Calculated properties

- Mg2Ir2Si (P4/mbm): r2SCAN mean imaginary dielectric constant ε₂ due to interband transitions at wavelengths of 800 to 2500 nm 9.0
- Ir5CuGa4 (P4/mmm): r2SCAN mean imaginary dielectric constant ε₂ due to interband transitions at wavelengths of 800 to 2500 nm 25
- Zr5Ir2Bi2 (Cmce): r2SCAN mean imaginary dielectric constant ε₂ due to interband transitions at wavelengths of 800 to 2500 nm 31
- Ta5WAs2 (Immm): r2SCAN mean imaginary dielectric constant ε₂ due to interband transitions at wavelengths of 800 to 2500 nm 34